Computed values

## triclinic CuK$_3$O$_3$ (#2)
r²SCAN results
distance to the next valence band: 0.05 eV

## ilmenite-type TiMnO$_3$(0001) surface
r2SCAN+U results
surface ionization energy: 4.62 eV

## hexagonal MgBaPH (#186), -2% biaxial strain in the (0001) plane
GGA-PBEsol results
lowest optical phonon at the zone centre (negative if imaginary): 68.48 cm⁻¹
mean electronic relative permittivity: 7.190
long-wavelength refractive index (mean over directions): 2.681

## Ba2ZnO3 (Cmc21)
GGA-PBEsol results
remark: without LO-TO splitting
highest zone-center phonon: 623 cm⁻¹

## BaNiRuGe2 (I-4m2)
r²SCAN results
bulk modulus: 71 GPa

## orthorhombic CoMnO$_4$ (#74)
HSE results
magnetic moment: 0.67 μB per atom

## trigonal Ba$_2$HOBr (#156)
r2SCAN+rVV10 results
energy above hull: 17 meV/atom
cohesive energy: 4.35 eV/atom
density: 4.76 g/cm³

## tetragonal TlAlAu$_2$Ti$_2$ (#115)
MS1 results
electron effective mass: 0.69 electron masses

## tetragonal NbMnSr$_2$O$_6$ (#87)
r2SCAN+U results
energy above hull: 0.0 meV/atom
density: 5.57 g/cm³

## defect chalcopyrite Ga$_2$HgTe$_4$
r2SCAN and r2SCAN+rVV10 results
remark: signs depend on the cell's orientation
Pockels coefficient (r41): -7.09 pm/V
Pockels coefficient (r63): -5.89 pm/V
Pockels coefficient (r51): 1.40 pm/V
Pockels coefficient (r13): 1.18 pm/V

## Ag3Co (I4/mmm)
GGA-PBEsol results
remark: not the ground state; doubtful: differences from other cells or methods may come from unequal k-meshes, smearings or other settings
lowest optical phonon at the zone centre (negative if imaginary): 121.6 cm⁻¹

## Ag2CoSn3Se8 (R-3m), neutral Se-on-Ag antisite, 28-atom cell
PBEsol+DMFT results
largest lasting moment of a d shell in the paramagnet: 0.299 μB
largest instantaneous moment of a d shell: 1.421 μB